First-principles data

* hexagonal BaZnSi (P6_3/mmc): r²SCAN unscreened plasma energy of free electrons 1.72 eV, least unscreened plasma energy over polarisations 0.94 eV, lowest plasmon 10.51 eV, sunlight absorbed by an opaque piece 58 %, daylight through a 10 nm film 45 %, width of hyperbolic range 0.00 eV